{"compound": "HfZrTi2NbN5", "space_group": "Imm2", "method": "r²SCAN", "unit cell volume [Å³]": 215.0, "number of formula units Z": 2, "volume per atom [Å³]": 10.75}
{"compound": "SnOS", "space_group": "I4/m", "method": "r2SCAN+rVV10", "volume of the unit cell [Å³]": 418.6, "number of atoms in the cell": 24}
{"compound": "BaPdSb", "space_group": "P6̄m2, hexagonal", "method": "PET-OMat-S (machine-learned potential)", "unit cell volume [Å³]": 91.92, "number of formula units Z": 1, "volume per atom [Å³]": 30.64}
{"compound": "niobium pentafluoride", "space_group": "C2/m, monoclinic", "method": "vdW-DF3-opt2", "conventional cell volume (Z = 8) [Å³]": 678.7, "volume per atom [Å³]": 14.14}
{"compound": "BN", "space_group": "F-43m", "method": "r2SCAN+D3(BJ)", "unit-cell volume (Z = 4) [Å³]": 46.71, "volume per atom [Å³]": 5.839}
{"compound": "FeCoB", "space_group": "Ima2, orthorhombic", "method": "r²SCAN", "unit-cell volume (12 atoms) [Å³]": 106.2}
{"compound": "Y₂TaNbSi₂", "space_group": "P4̄m2, tetragonal", "method": "PBEsol", "cell volume V [Å³]": 120.9, "number of formula units Z": 1}
{"compound": "ZnGa3Al4", "space_group": "Imm2", "method": "PET-OMAD-S (machine-learned potential)", "cell volume (Z = 2) [Å³]": 270.9}
{"compound": "EuRu₂As₂", "space_group": "I4/mmm, tetragonal", "method": "PET-OMat-S (machine-learned potential)", "cell volume [Å³]": 190.7, "number of formula units Z": 2}
{"compound": "Nb4ZnSiC2", "space_group": "P-6m2", "method": "N12", "volume of the unit cell [Å³]": 110.8, "number of formula units Z": 1}
{"compound": "C15 TiCo₂", "space_group": "Fd3̄m, cubic", "method": "r²SCAN", "conventional cell volume (Z = 8) [Å³]": 284.6}
{"compound": "silicon-I", "method": "vdW-DF-cx", "cell volume (8 atoms) [Å³]": 161.7}